HSE06 predicts that Pt₂Zn₂Ge (space group P3̄m1) (remark: doubtful: it includes the strain energy of another functional's geometry) has a formation energy of -0.50 eV/atom.

r²SCAN predicts that GaSi₂PO₂N₄ (space group I4̄2d) has a formation energy of -1.39 eV/atom.

r²SCAN+rVV10 gives BaPb₅S₆ (space group C2/m) a formation energy of -0.96 eV/atom.

r²SCAN+rVV10 predicts that TaHS (space group P-3m1) has a formation energy of -0.76 eV/atom.

r²SCAN gives tantalum dihydride (space group Fm3̄m) a formation energy of -0.11 eV/atom.

HSE06 predicts that W10AgAu (space group C2/m) has a formation energy of 0.41 eV/atom.

vdW-DF-C09 gives AuCd₂InSe₄ (space group Cm) a formation energy of -0.33 eV/atom.

r²SCAN predicts that ZrIr3 (space group P63/mmc) has a formation energy of -0.74 eV/atom.

r²SCAN predicts that La₂Co₃RuGe₄ (space group P4̄m2) has a formation energy of -0.57 eV/atom.

SOGGA predicts that Ge₅Se₅S (space group Cm) has a formation energy of -0.24 eV/atom.

r²SCAN predicts that La2Rh (space group P-3m1) has a formation energy of -0.58 eV/atom.

r²SCAN+D4 gives pyrochlore lanthanum hafnate (space group Fd3̄m) a formation energy of -3.90 eV/atom.

r²SCAN+rVV10 predicts that C₉H₈OS (space group P2₁2₁2₁) has a formation energy of 0.04 eV/atom.

r²SCAN predicts that Ag₃Zn₄In (space group Pmma) has a formation energy of 0.01 eV/atom.

rSCAN predicts that BaSr₂Ga₃Sn₃H₃ (space group R3) (remark: doubtful: it includes the strain energy of another functional's geometry) has a formation energy of -0.57 eV/atom.

r²SCAN gives Mg2Zn3Se5 (space group Imm2) a formation energy of -1.09 eV/atom.

r²SCAN+U predicts that TiTcO₄ (space group C2/m) has a formation energy of -2.52 eV/atom.

r²SCAN+D3(BJ) predicts that C₆HF₂N₃O₆ (space group C2) has a formation energy of -0.28 eV/atom.

r²SCAN predicts that LaFe₉Si₄ (space group I4/mcm) has a formation energy of -0.29 eV/atom.

r²SCAN+rVV10 predicts that Ba₈AsP₃Br₄ (space group R3̄m) has a formation energy of -1.86 eV/atom.

AM05 gives Co2Ga2Ge (space group P-3m1) (remark: doubtful: it includes the strain energy of another functional's geometry) a formation energy of -0.34 eV/atom.

Measurements on Pd2Si (P-62m) find a formation enthalpy of -240 kJ/mol (298 K). vdW-DF2 predicts that palladium silicide (space group I4/mmm) has a formation energy of -0.22 eV/atom.

HSE06 gives Cu₂SrGeS₄ (space group I4̄2m) a formation energy of -0.90 eV/atom.

HSE06 predicts that WSiGe (space group P3₂12) has a formation energy of -0.04 eV/atom.

r²SCAN predicts that CaRh₃O₆ (space group P2₁/m) has a formation energy of -1.37 eV/atom.

GGA-PBEsol predicts that MgPb₄S₅ (space group R3̄m) has a formation energy of -0.70 eV/atom.

r²SCAN+rVV10 gives RbCuI2Br6 (space group P-1) a formation energy of -0.50 eV/atom.

GGA-PBEsol predicts that PrNiSi₂ (space group Cmcm) has a formation energy of -0.88 eV/atom.

HSE06 gives AlAg (space group Pmma) (remark: doubtful: it includes the strain energy of another functional's geometry) a formation energy of -0.02 eV/atom.

r²SCAN gives Ti₆Co₅Ir (space group Immm) a formation energy of -0.52 eV/atom.

r²SCAN+U gives Y₂MgSiO₆ (space group Cmc2₁) a formation energy of -3.48 eV/atom.

r²SCAN+rVV10 predicts that NdMo₆Se₈ (space group R3̄) has a formation energy of -0.86 eV/atom.